DFT results

At the r2SCAN+U level, CoGaCrO4 in P4122 shows an electron mass (in the ab plane) of 1.2 m_e and an electron mass (along c) of 6.0 m_e.

According to r2SCAN+rVV10, Re2OCl8 in C2/m has an electron mass (along c) of 1.7 m_e, an electron mass (normal to the bc plane) of 31 m_e and an electron mass (along b) of 48 m_e.

According to r2SCAN+rVV10, Sr3AsN in Pnma has an electron mass (along b) of 0.36 m_e, an electron mass (along a) of 0.62 m_e and an electron mass (along c) of 0.82 m_e.

According to r2SCAN+rVV10, RbCdPuTe3 in Cmcm has an electron mass (along c) of 1.9 m_e and an electron mass (along a) of 6.6 m_e.